According to HSE06, B11 TiAu (P4/nmm, tetragonal) (+2.25% shear strain between [110] and [001]) has a lowest optical-branch frequency at the BZ center (negative for an imaginary mode) of 105.0 cm⁻¹.
According to PET-OMat-S (machine-learned potential), AuSnBi (Cm, monoclinic) (remark: doubtful) has a lowest optical-branch frequency at the BZ center (negative for an imaginary mode) of 83.69 cm⁻¹.
At the HSE06 level, Ag₃H₂F (I4/mmm, tetragonal) shows a lowest optical-branch frequency at the BZ center (negative for an imaginary mode) of -285.5 cm⁻¹.
According to EAM (force field), Pt4AgTiCu4 (Pmmm) (-4.5% biaxial strain in the (100) plane, other dimensions held) (remark: doubtful: it relaxed to a cell whose proportions differ from the given one's by over 8%) has a lowest optical-branch frequency at the BZ center (negative for an imaginary mode) of 34.92 cm⁻¹.
At the MACE-MPA-0 (machine-learned potential) level, SrSiP (P4/nmm) shows a lowest optical-branch frequency at the BZ center (negative for an imaginary mode) of -88.07 cm⁻¹.
At the r²SCAN level, In2PBi (I-42d) shows a lowest optical-branch frequency at the BZ center (negative for an imaginary mode) of 36.32 cm⁻¹.
At the PET-OMat-S (machine-learned potential) level, CrGa₃ (I4/mmm, tetragonal) (remark: not the ground state) shows a lowest optical-branch frequency at the BZ center (negative for an imaginary mode) of 68.81 cm⁻¹.
At the r²SCAN level, KRbMg₃GeP₄ (P2, monoclinic) (-1.2% uniaxial strain along [001]) shows a lowest optical-branch frequency at the BZ center (negative for an imaginary mode) of 56.63 cm⁻¹.
At the PBEsol level, CsAlS₂ (C2/c, monoclinic) (+1.6% uniaxial strain along [010]) shows a lowest optical-branch frequency at the BZ center (negative for an imaginary mode) of 36.50 cm⁻¹, an ε∞ (isotropic average) of 3.595 and a static refractive index n(0) averaged over directions of 1.896.
At the PBEsol level, IrPdSi₂ (Pmn2₁, orthorhombic) shows a lowest optical-branch frequency at the BZ center (negative for an imaginary mode) of 94.80 cm⁻¹, an electron-phonon coupling constant λ of 0.488 and an electron MFP at room temperature of 4.803 nm.
According to SevenNet-0 (machine-learned potential), Cs₄Sn₃PbSb₄ (P3m1, trigonal) (-2.4% biaxial strain in the (10-10) plane) has a lowest optical-branch frequency at the BZ center (negative for an imaginary mode) of 21.44 cm⁻¹.
According to PET-MAD-S 1.6 (machine-learned potential), SrZnGaGe₂ (I4̄m2, tetragonal) (remark: doubtful: it relaxed to a cell whose proportions differ from the given one's by over 8%) has a lowest optical-branch frequency at the BZ center (negative for an imaginary mode) of 32.94 cm⁻¹.
According to PBEsol, Ba₂Ag₂SnAs (P6̄m2, hexagonal) has a lowest optical-branch frequency at the BZ center (negative for an imaginary mode) of 49.27 cm⁻¹, an ab-plane electron-phonon resistivity at room temperature of 43.44 μΩ cm, a c-axis electron-phonon resistivity at room temperature of 2429 μΩ cm, an electron-phonon coupling constant λ of 0.488 and an electron MFP at room temperature of 9.076 nm.
At the HISS level, HfZr₂Ni (P4/mmm, tetragonal) shows a lowest optical-branch frequency at the BZ center (negative for an imaginary mode) of 101.4 cm⁻¹.
According to PET-MAD-S 1.6 (machine-learned potential), Hg₃Se₂Te (Imm2, orthorhombic) has a lowest optical-branch frequency at the BZ center (negative for an imaginary mode) of 21.26 cm⁻¹.
At the r²SCAN level, Zn2HgAsI3 (Pm) (+2.4% biaxial strain in the (010) plane, other dimensions held) shows a lowest optical-branch frequency at the BZ center (negative for an imaginary mode) of 24.33 cm⁻¹.
According to rVV10, BeS (P3̄m1, trigonal) (-3% biaxial strain in the (0001) plane) has a lowest optical-branch frequency at the BZ center (negative for an imaginary mode) of 163.3 cm⁻¹.
According to HSE06, SrRhGeSi2 (I4mm) has a lowest optical-branch frequency at the BZ center (negative for an imaginary mode) of 119.5 cm⁻¹.
At the r²SCAN level, NbNiCu₂ (P4mm, tetragonal) shows a lowest optical-branch frequency at the BZ center (negative for an imaginary mode) of 146.4 cm⁻¹.
According to PET-OMAD-S (machine-learned potential), Bi₂Pd (I4/mmm, tetragonal) has a lowest optical-branch frequency at the BZ center (negative for an imaginary mode) of 41.35 cm⁻¹.
At the PET-OMat-S+D3(BJ) (machine-learned potential) level, InGaAlS₃ (Cm, monoclinic) shows a lowest optical-branch frequency at the BZ center (negative for an imaginary mode) of 53.28 cm⁻¹.
At the PBEsol level, LiInS₂ (P3m1, trigonal) shows a lowest optical-branch frequency at the BZ center (negative for an imaginary mode) of 108.1 cm⁻¹, an ε∞ (isotropic average) of 5.932, a static refractive index n(0) averaged over directions of 2.436 and a birefringence (ne − no) of -0.361. In experiments on LiInS2 (Pna21), the refractive index is 2.2536 (single crystal, at 600 nm, greatest principal value, as-grown).
At the rev-vdW-DF2 level, rhombohedral graphite (C) (R3̄m, rhombohedral) shows a lowest optical-branch frequency at the BZ center (negative for an imaginary mode) of 852.1 cm⁻¹.
At the PBEsol level, CsKRbIrH₆ (F4̄3m, cubic) shows a lowest optical-branch frequency at the BZ center (negative for an imaginary mode) of 78.64 cm⁻¹, an ε∞ (isotropic average) of 3.639, a static refractive index n(0) averaged over directions of 1.907 and a birefringence (ne − no) of 0.000.
At the MACE-MPA-0 (machine-learned potential) level, Ag₂Sn₃ (P3̄m1, trigonal) shows a lowest optical-branch frequency at the BZ center (negative for an imaginary mode) of 32.15 cm⁻¹.
According to PET-OMat-S (machine-learned potential), Y₂TiNbGe₂ (P4̄m2, tetragonal) has a lowest optical-branch frequency at the BZ center (negative for an imaginary mode) of 103.1 cm⁻¹.
At the PET-OMat-S (machine-learned potential) level, Ga₆AlN₂Sb₅ (Cm, monoclinic) shows a lowest optical-branch frequency at the BZ center (negative for an imaginary mode) of -92.92 cm⁻¹.
At the PET-OMat-S (machine-learned potential) level, In₃VO₄ (Imm2, orthorhombic) shows a lowest optical-branch frequency at the BZ center (negative for an imaginary mode) of 20.93 cm⁻¹.
According to r²SCAN, rock-salt InAs (Fm-3m) (+2% biaxial strain in the (001) plane) has a lowest optical-branch frequency at the BZ center (negative for an imaginary mode) of 81.59 cm⁻¹.
At the PET-OMat-S (machine-learned potential) level, YScSe2 (P4/mmm) shows a lowest optical-branch frequency at the BZ center (negative for an imaginary mode) of 29.93 cm⁻¹.
At the r²SCAN level, MgHg2Zn2Se5 (Imm2) shows a lowest optical-branch frequency at the BZ center (negative for an imaginary mode) of 10.91 cm⁻¹.
At the MACE-MPA-0 (machine-learned potential) level, RhZn₂In (I4̄m2, tetragonal) shows a lowest optical-branch frequency at the BZ center (negative for an imaginary mode) of 91.97 cm⁻¹.